Mg2TaIr3 in Cmmm; DFT-r2SCAN; G-modulus: 98.4 GPa; Young's modulus of elasticity: 252 GPa; Poisson's ratio: 0.28; density: 14.6 g/cm^3; bulk modulus −V(∂P/∂V): 192 GPa; universal anisotropic index: 0.46